DFT results

r2SCAN run on CuGaSeS (space group Cc) finished: conventional cell volume = 322.1 Å³, number of formula units Z = 4
PBEsol run on GdNbO4 (space group I41/amd) finished: conventional cell volume = 355.1 Å³, number of formula units Z = 4